Calculated properties

tetragonal Ti2HfC3 [#139]
functional: PBEsol
unit cell volume (Z = 2): 129.0 Å³
volume per atom: 10.75 Å³